We ran PET-MAD-S 1.6 (machine-learned potential) on CsMgBeCl₅ (#1) and found that its unit cell volume (8 atoms) is 228.4 Å³ and its volume per atom is 28.56 Å³.
We ran PBEsol on As4SiS8 (F-43m) and found that its volume of the conventional unit cell is 1117 Å³ and its number of formula units Z is 4.
We ran LDA on PdSn2 (I41/acd) and found that its volume of the unit cell is 999.4 Å³, its number of atoms in the cell is 48 and its volume per atom is 20.82 Å³.
We ran PBE on Fe₂B (#140) and found that its unit cell volume is 110.1 Å³ and its number of formula units Z is 4.